Simulation summary

Y2Cr2O7 [Fd-3m, no. 227]; DFT (r2SCAN); cell volume 978.6 Å³; number of atoms in the cell 88
La2PSb [P4/mmm, no. 123]; MACE-MPA-0 (machine-learned potential); cell volume 126.3 Å³; number of formula units Z 1; volume per atom 31.59 Å³
C6H7NSe3 [P2_1/m, no. 11]; HSE06+D3; cell volume 462.5 Å³; number of formula units Z 2
Ir6Pt2B8IBr2 [P-1]; DFT (r2SCAN); cell volume (Z = 2) 736.8 Å³
SrZn2 [I41/amd]; hybrid DFT (HSE06); cell volume (Z = 4) 318.1 Å³
AlAg [R-3m]; AM05; cell volume (hexagonal axes, Z = 3) 97.46 Å³; volume per atom 16.24 Å³
perovskite KMgF3; PBE+D3; cell volume 65.90 Å³; number of formula units Z 1
willemite-II Si3N4; DFT-LDA; cell volume 264.7 Å³; number of atoms in the cell 28